Simulation summary

1. ErTeI (Pmmn): r²SCAN+rVV10 nearest neighbours (Er–I) 3.00 Å, nearest neighbours (Er–Te) 3.02 Å
2. BaMnSnS₄ (Fdd2): r²SCAN+rVV10 nearest neighbours (Mn–S) 2.37 Å, nearest neighbours (Sn–S) 2.38 Å, nearest neighbours (Ba–S) 3.23 Å